Task: estimate the SOGGA result for AlAuAg₂ in P4/mmm.
Answer: cell volume V 64.46 Å³ and number of atoms in the cell 4

Q: What does MACE-MPA-0+D3(BJ) (machine-learned potential) give for NaBiHf2O6 in P4mm?
A: The conventional cell volume is 140.8 Å³ and the number of atoms in the cell is 10.

Q: What does DFT-PBEsol give for Ga₂MoHf₆ in P-62m?
A: The conventional cell volume (Z = 1) is 174.4 Å³.

Task: estimate the DFT-r2SCAN result for NbTi₃C₄ in Cmmm.
Answer: unit cell volume (Z = 2) 166.9 Å³